First-principles data

## SnHfO3 in R3m
DFT (r2SCAN) results
unit cell volume (hexagonal axes, 15 atoms): 215.6 Å³

## Co₄Be₃B in P4/mmm, No. 123
DFT (r2SCAN) results
unit cell volume (Z = 1): 65.68 Å³